[r²SCAN+rVV10] Cs2Hg2PtBr8 (space group C2/m): ΔHf = -0.99 eV atom⁻¹